Computed values

1. LiHfAl6 [Fm-3m]: r2SCAN unit cell volume (Z = 4) 525.1 Å³
2. C1 Cs1 O4 Pb1 [P1]: r2SCAN unit cell volume 242.3 Å³, number of atoms in the cell 14
3. L21 Ru2CrSi: r2SCAN unit cell volume (Z = 4) 203.2 Å³
4. Br1 F6 K1 [R-3m]: r2SCAN unit cell volume (hexagonal axes) 362.6 Å³, number of atoms in the cell 24
5. Hg1 Mg5 S6 [P3m1]: r2SCAN unit cell volume (Z = 1) 277.9 Å³
6. Ag1 Ga1 Po3 Zn1 [Cm]: r2SCAN+rVV10 unit cell volume (12 atoms) 391.3 Å³
7. Ir3SiO8 [Immm]: PBEsol unit cell volume (24 atoms) 237.5 Å³
8. C1 Ca4 O1 Pb2 Sc2 [P4/mmm]: r2SCAN unit cell volume (Z = 1) 214.2 Å³
9. Mo3 S7 Ta1 Te1 [Cm]: r2SCAN+D3(BJ) unit cell volume 460.1 Å³, number of atoms in the cell 24
10. Ge1 Sb1 Ta1 [P4/nmm]: HSE06 unit cell volume 113.2 Å³, number of atoms in the cell 6
11. Ba2 Mg1 O6 Se1 [Fm-3m]: PBEsol unit cell volume 498.7 Å³, number of formula units Z 4
12. In2 Na1 Ni2 [C2/m]: HSE06 unit cell volume (10 atoms) 199.3 Å³